CaLaCrWO6 (space group Pc) by r2SCAN+U -> electron occupation of the 5d subshell per tungsten atom 3.6, W 5d-band center vs. VBM (occupied states) -4.40 eV, electron occupation of the 2p subshell per oxygen atom 5.0, O 2p-band center vs. VBM (occupied states) -4.59 eV
Ca3Ta2O8 (space group C2/c) by HSE06 -> clamped-ion dielectric permittivity ε(∞) 3.38, refractive index n 1.84, birefringence δ 0.009, normal-incidence reflectance below the band gap 0.087, electronic polarizability volume 19.3 Å³ per formula unit